formula & space group & theory & result \\
\hline
orthorhombic AgCsBr₂ & Cmcm & DFT-r2SCAN & ρ_calc 4.84 g/cm^3; formation energy ΔEcp relative to the most competing phases -1 meV atom⁻¹; atomization energy per atom 2.82 eV/atom \\
orthorhombic CuAgF₃ & Imma & DFT-r2SCAN & ρ_calc 6.25 g/cm^3 \\
tetragonal Sn₄LiTe₅ & I4/mmm & r2SCAN+rVV10 & ρ_calc 6.17 g/cm^3; formation energy ΔEcp relative to the most competing phases 23 meV atom⁻¹; atomization energy per atom 3.18 eV/atom; electronic density of states at the Fermi level N(EF) 0.44 per eV per atom \\
L12 Pt₃Sc & Pm3̄m & DFT-r2SCAN & ρ_calc 16.63 g/cm^3; formation energy ΔEcp relative to the most competing phases -134 meV atom⁻¹; atomization energy per atom 6.37 eV/atom; electronic density of states at the Fermi level N(EF) 0.74 per eV per atom \\